DFT results

| crystal | symmetry | case | theory | maximum p-type thermoelectric figure of merit at 600 K (κ_L scaled from 300 K) |
|---|---|---|---|---|
| SnSb₂Te₄ | P6₃mc, hexagonal | temperature: 600, bands: hse06, carriers: holes, doping: 19 | derived from AMSET without the carriers' screening of phonons (r²SCAN's bands fitted to HSE06's, with spin-orbit coupling), and from the phonons' Boltzmann equation (r²SCAN+rVV10) | 0.59 |
| chalcopyrite AgGaS2 | I-42d | - | derived from AMSET without the carriers' screening of phonons (r²SCAN's bands fitted to HSE06's, with spin-orbit coupling), and from the phonons' Boltzmann equation (r²SCAN+rVV10) | 0.762 |